Computed values

- AlInIr6 [#123]: MACE-MPA-0 (machine-learned potential) conventional cell volume (8 atoms) 120.9 Å³
- CuLi3Br6 [#146]: r²SCAN unit cell volume (hexagonal axes, Z = 3) 688.1 Å³
- Co4InLiSe8 [#216]: PET-OMat-S (machine-learned potential) unit cell volume 1118 Å³, number of formula units Z 4
- InGaTe3 [R3m]: BEEF-vdW unit cell volume (hexagonal axes) 459.1 Å³, number of formula units Z 3, volume per atom 30.60 Å³
- Cd6W [#225]: r²SCAN unit-cell volume (28 atoms) 595.2 Å³
- PdAu2Sn4 [C2/m]: r²SCAN cell volume 322.5 Å³, number of atoms in the cell 14
- ZrLu2SrO6 [#146]: r²SCAN unit cell volume (hexagonal axes, Z = 3) 419.7 Å³
- CaSr [#123]: r²SCAN unit cell volume (2 atoms) 99.55 Å³
- InAu5Ag3 [#12]: r²SCAN cell volume (36 atoms) 641.9 Å³
- LaFCl2 [#160]: PET-MAD-S 1.6+D3(BJ) (machine-learned potential) unit-cell volume (hexagonal axes, Z = 3) 278.4 Å³, volume per atom 23.20 Å³
- PdCuAu6Sc4 [#107]: HSE cell volume V 427.5 Å³, number of atoms in the cell 24, volume per atom 17.81 Å³
- CeB4 (cerium tetraboride) [#127]: r²SCAN cell volume 210.0 Å³, number of atoms in the cell 20
- Mg5S4Se [#119]: r²SCAN unit-cell volume (20 atoms) 465.2 Å³, volume per atom 23.26 Å³
- Al7GaOs5 [#107]: r²SCAN volume of the conventional unit cell (26 atoms) 357.0 Å³, volume per atom 13.73 Å³
- MnNbI4 [P-3m1]: r2SCAN+U+rVV10 volume of the conventional unit cell 201.1 Å³, number of formula units Z 1
- CoVTa2 [#71]: r²SCAN (remark: doubtful) cell volume (8 atoms) 119.6 Å³
- Pd2ZrO6 [#162]: r2SCAN+D3(BJ) unit cell volume 100.9 Å³, number of atoms in the cell 9, volume per atom 11.21 Å³
- RuTa2 [#164]: r²SCAN cell volume V (6 atoms) 97.86 Å³
- C5Ge3Si2 [#8]: GGA-PBE volume of the conventional unit cell 235.9 Å³, number of formula units Z 2
- InTe (indium(II) telluride) [#194]: MACE-MPA-0+D3(BJ) (machine-learned potential) unit cell volume (Z = 4) 282.4 Å³
- Zr10Hf5YO29Cl [#1]: r²SCAN unit cell volume 567.6 Å³, number of formula units Z 1
- BiLi3Se3S [#8]: PET-MAD-S 1.6 (machine-learned potential) unit-cell volume 400.5 Å³, number of atoms in the cell 16
- ZrHf2C2N [#10]: PET-OMat-S (machine-learned potential) unit-cell volume 149.1 Å³, number of formula units Z 2, volume per atom 12.43 Å³
- FeB-type YNi [Pnma]: GGA-PBEsol volume of the conventional unit cell 154.5 Å³, number of atoms in the cell 8